1. trigonal LaYNi₂Ga₂ in P3̄m1: r2SCAN unscreened plasma energy of free electrons 4.18 eV, least unscreened plasma energy over polarisations 3.33 eV, lowest plasmon 13.50 eV, plasmonic quality −ε1/ε2 at 633 nm 0.45, sunlight absorbed by an opaque piece 39 %, daylight through a 10 nm film 36 %
2. orthorhombic HfZrZn₃ in Cmcm: r2SCAN unscreened plasma energy of free electrons 3.69 eV, least unscreened plasma energy over polarisations 2.37 eV, lowest plasmon 15.70 eV, sunlight absorbed by an opaque piece 47 %, daylight through a 10 nm film 35 %, width of hyperbolic range 0.00 eV
3. orthorhombic LaSn₂Sb₂ in Cmcm: r2SCAN+rVV10 unscreened plasma energy of free electrons 4.07 eV, least unscreened plasma energy over polarisations 1.43 eV, lowest plasmon 14.13 eV, plasmonic quality −ε1/ε2 at 633 nm 0.19, sunlight absorbed by an opaque piece 34 %, daylight through a 10 nm film 17 %
4. BaIrPdGa2 in P4/nmm: r2SCAN unscreened plasma energy of free electrons 4.14 eV, least unscreened plasma energy over polarisations 3.09 eV, lowest plasmon 11.57 eV, plasmonic quality −ε1/ε2 at 633 nm 0.19, sunlight absorbed by an opaque piece 39 %, daylight through a 10 nm film 27 %